First-principles data

Q: What does PET-OMat-S (machine-learned potential) give for AgSn$_{3}$ (space group I4/mmm) (remark: without LO-TO splitting)?
A: The ω$_{max}$(Γ) is 111 cm-1.